Computed values

| Formula | Symmetry | System | Functional | Average Poisson strain [%] |
|---|---|---|---|---|
| YPt2Sn | P63/mmc | +1.5% uniaxial deformation along [1-100] | r2SCAN | -0.514 |